face-centered cubic Ho
functional: DFT (r2SCAN)
elastic stiffness constant C11: 57.0 GPa
elastic stiffness constant C12: 32.4 GPa
elastic stiffness constant C44: 32.3 GPa

AgIn4SnSe8 [No. 160]
functional: r²SCAN+rVV10
N(EF) with SOC: 0.18 per eV per atom